Simulation summary

When an As–vacancy defect pair (As_Ge–V_Ge) in rutile germanium oxide in P4₂/mnm is calculated with DFT (r2SCAN) (remark: As_Ge–v_Ge can rearrange into a lower defect; v_Ge(-4) may not be converged; v_Ge can rearrange into a lower defect), the E_bind (As_Ge (q = +1) + V_Ge (q = -4) -> (As_Ge–V_Ge) (q = -3), energy released on pairing) is 1.90 eV.
When Ba2SrSn2Sb4 in C2/m is calculated with r2SCAN+rVV10, the absorptive part of the interband relative permittivity at 3 eV is 15 and the absorptive part of the interband relative permittivity at 5 eV is 7.1.
When conduction electrons in NiAs-type barium monoxide is calculated with r2SCAN + SOC, the maximum PF/τ at 300 K is 10 ×10¹⁰ W/(m K² s), the maximum PF/τ at 600 K is 29 ×10¹⁰ W/(m K² s) and the maximum PF/τ at 900 K is 54 ×10¹⁰ W/(m K² s).
We ran hybrid DFT (HSE06) on a Cu substitutional on Pd in BaPdCl₄ in Pbcn (on 1 of 4 sublattice sites) and found that its a-axis length is 6.971 Å, its length of lattice vector b is 12.66 Å, its lattice parameter c is 7.613 Å, its mean dopant–neighbour distance over the 4 closest atoms is 2.276 Å and its per-atom volume change ΔV/V_0 is -0.386 %.
When MnAs₂ in Pnnm is calculated with hybrid DFT (HSE06) (remark: doubtful), the E_form is -0.18 eV per atom.
When a Bi-vacancy complex (Bi_Si–V_Si) in Si (silicon) is calculated with DFT (r2SCAN), the trap level E_t − E_v (0/+) is 0.04 eV and the trap level E_t − E_v (-/0) is 0.56 eV.
When LaCo₃SiB in P6/mmm is calculated with DFT (r2SCAN), the free-carrier plasma frequency is 2.21 eV, the Fermi-surface rms average of v_F is 2.69 ×10⁵ m/s, the product of electrical resistivity ρ and carrier mean free path λ is 30.8 ×10⁻¹⁶ Ω m², the minimum plasma energy ħω_p is 2.09 eV, the ω_p,max is 2.26 eV and the ρ × λ (best axis) is 29.5 ×10⁻¹⁶ Ω m².
We ran r2SCAN+rVV10 on BaHfSb2 in R-3m and found that its resistivity × MFP, worst axis is 75.0 ×10⁻¹⁶ Ω m².
We ran DFT (r2SCAN) on Y₂MgIr₄Ga₃ in P4̄m2 and found that its mean imaginary part of the interband dielectric function from 800 to 2500 nm is 30.
When laitakarite (Bi₄Se₃) is calculated with HSE06 + SOC, the undoped Seebeck coefficient at 300 K in the density-of-states scattering model is 11 μV/K and the undoped Seebeck coefficient at 600 K in the density-of-states scattering model is 16 μV/K.
When Cs₄ZnS₃ in P2₁/c is calculated with r2SCAN+rVV10, the mean Bader effective charge Q_B of Cs is 0.77 e, the mean Bader effective charge Q_B of Zn is 0.76 e and the mean Bader effective charge Q_B of S is -1.29 e.
We ran r2SCAN+rVV10 on La8SbAs3Te4 in R-3m and found that its cell volume per atom is 32.2 A^3/atom.
We ran DFT (PBEsol) on TaFe₄Hg in F4̄3m and found that its elastic stiffness coefficient c44 is 109.6 GPa, its largest local magnetic moment (spin contribution) is 1.730 μB, its isotropic Poisson ratio (VRH) is 0.294, its v_L (polycrystal) is 5.141 km/s, its transverse sound velocity v_t of the polycrystalline aggregate is 2.774 km/s and its Debye temperature from elastic constants is 393.5 K.
We ran r2SCAN+D3(BJ) on C₁₂Cl₈N₄S₂ in C2/m (at a pressure of 1 GPa) and found that its theoretical E_g is 0.17 eV.
We ran DFT (r2SCAN) on Ti6FeSb2 in P-62m and found that its theoretical E_g is 0.00 eV.
When AgFeCl₅ in C2/c is calculated with r2SCAN+U+rVV10, the shortest Fe–Cl distance is 2.18 Å and the shortest Ag–Cl distance is 2.44 Å.
When Cs₂AlBS₄ in Fddd is calculated with r2SCAN+rVV10 shifted to the HSE06 gap, the real part of the refractive index for E ∥ a at 589 nm is 2.05, the RI at 589 nm (along b) is 1.95 and the real part of the refractive index for E ∥ c at 589 nm is 1.94.
When CaCuAl in P6̄2m is calculated with DFT (r2SCAN), the electrical resistivity at 300 K is 15.9 μΩ·cm.
When ThS₂Br₂ in C2/m is calculated with r2SCAN+rVV10, the electron effective mass m* (in-plane) is 3.9 m_e, the DOS effective mass m_d* of the conduction band is 4.4 m_e, the effective density of states at the conduction band edge at 300 K is 2.3e+20 per cm³, the energy difference between the first and second conduction bands is 0.12 eV, the hole effective mass is 4.0 m_e and the hole effective mass parallel to the layers is 7.0 m_e.
We ran DFT (r2SCAN) on Sc₂Pt₃Sn in P3̄m1 and found that its cell volume per atom is 17.8 A^3/atom.
When AlWO₅ in P4̄2₁m is calculated with r2SCAN+rVV10, the density is 6.03 g/cm3, the decomposition energy (negative if stable) is 108 meV per atom, the atomization energy per atom is 6.20 eV per atom and the density of states at the Fermi level is 0.21 per eV per atom.
When LiRhIn₂ in Fm3̄m is calculated with vdW-DF, the electronic DOS in a window of about ±0.2 eV centered on the Fermi energy is 0.446 states/eV per atom and the mean Fermi speed is 7.779 10⁵ m/s.
We ran DFT (r2SCAN) on Mo₅Cr in Cmmm and found that its absorptive part of the interband relative permittivity at 0.5 eV is 101, its absorptive part of the interband relative permittivity at 0.75 eV is 76, its absorptive part of the interband relative permittivity at 1 eV is 61, its absorptive part of the interband relative permittivity at 1.25 eV is 39, its absorptive part of the interband relative permittivity at 1.5 eV is 31 and its absorptive part of the interband relative permittivity at 2 eV is 31.
We ran HSE06 + SOC on p-type carriers in K2NiF4-type Ba₂ZrS₄ and found that its maximum S²σ/τ at 300 K for abs(S) ≥ 100 μV/K is 15 ×10¹⁰ W/(m K² s).